According to r2SCAN, ZnZrO<sub>3</sub> (R3c, No. 161) has a volume of the conventional unit cell (hexagonal axes, 30 atoms) of 350.4 Å³.
At the PBEsol level, Ba<sub>2</sub>CaF<sub>6</sub> (Immm, No. 71) shows a conventional cell volume of 309.1 Å³, a number of atoms in the cell of 18 and a volume per atom of 17.17 Å³.
At the r2SCAN level, Al6Ge (Amm2) shows a cell volume (Z = 22) of 2649 Å³ and a volume per atom of 17.20 Å³.
According to EAM (force field), FeCo2 (I4/mmm) has a unit cell volume of 67.64 Å³ and a number of formula units Z of 2.
At the r2SCAN level, Li2CdTiO4 (I-42m) shows a cell volume of 190.2 Å³ and a number of formula units Z of 2.
At the r2SCAN level, HfSF (P2<sub>1</sub>3, No. 198) shows a cell volume (12 atoms) of 196.8 Å³.
At the optB86b-vdW level, MgZrCoIn (F-43m, No. 216) shows a cell volume (Z = 4) of 270.8 Å³.
According to r2SCAN, MgBe<sub>2</sub>As<sub>2</sub> (P-3m1, No. 164) has a cell volume V of 79.36 Å³ and a number of formula units Z of 1.
According to r2SCAN-L, WOs<sub>2</sub>Ni (P4/mmm, No. 123) has a cell volume V of 55.37 Å³, a number of atoms in the cell of 4 and a volume per atom of 13.84 Å³.
According to MACE-MPA-0 (machine-learned potential), PbZnS2 (P4/mmm) has a volume of the conventional unit cell of 89.06 Å³, a number of atoms in the cell of 4 and a volume per atom of 22.26 Å³.
According to r2SCAN+rVV10, Tl2PtCl4 (P4/mmm) has a unit cell volume of 206.5 Å³, a number of formula units Z of 1 and a volume per atom of 29.50 Å³.
According to PBEsol, Nb2CuZn2Al (C2/m) has a volume of the unit cell (Z = 2) of 172.2 Å³ and a volume per atom of 14.35 Å³.
At the r2SCAN level, ZnWSe<sub>4</sub> (Pnc2, No. 30) shows a unit cell volume (12 atoms) of 260.5 Å³.
At the PBE level, VMn<sub>2</sub> (I4/mmm, No. 139) shows a unit cell volume of 69.06 Å³, a number of atoms in the cell of 6 and a volume per atom of 11.51 Å³.
At the HSE06 level, Na<sub>6</sub>ZnO<sub>4</sub> (P6<sub>3</sub>mc, No. 186) shows a unit-cell volume of 287.5 Å³ and a number of atoms in the cell of 22.
According to r2SCAN, Ba<sub>2</sub>Lu<sub>2</sub>O<sub>5</sub> (Ima2, No. 46) has a volume of the conventional unit cell (Z = 4) of 643.7 Å³.